Calculated properties

We ran r2SCAN+U on Na2VCl6 [P21/c] and found that its electron effective mass m* is 8.10 m_e. When monoclinic TlRbLi₂TeSe [Pm, monoclinic] ((001) in-plane biaxial strain of +3%, no out-of-plane cell relaxation) is calculated with DFT-r2SCAN, the electron effective mass m* is 0.54 m_e. We ran r2SCAN+D3(BJ) on tetragonal AuGaSiSe₄ [I-4, tetragonal] and found that its electron effective mass m* is 0.17 m_e. We ran BEEF-vdW on monoclinic RbSnH₂ [C2, monoclinic] and found that its electron effective mass m* is 0.40 m_e.